Calculated properties

RbOCN in Ima2, gap: HSE06
functional: the Bethe-Salpeter equation (on r2SCAN's bands)
Eb^BSE (lowest singlet exciton): 2.119 eV
energy of the first bright exciton relative to the lowest singlet exciton: 479 meV
E(first non-dark singlet) − E(S1): 460 meV
total oscillator strength of the lowest bright exciton: 0.24 per nm³
oscillator strength of the first bright exciton along its strongest polarization direction: 0.7 per nm³
E(S1) − E(T1): 1136.1 meV

BaPo in Fm-3m
functional: the Bethe-Salpeter equation (on r2SCAN's bands)
Eb^BSE (lowest singlet exciton): 0.153 eV
oscillator strength of the first bright exciton along its strongest polarization direction: 1.6 per nm³
total oscillator strength of the lowest bright exciton: 1.59 per nm³
E(first non-dark singlet) − E(S1): 8 meV
energy of the first bright exciton relative to the lowest singlet exciton: 8 meV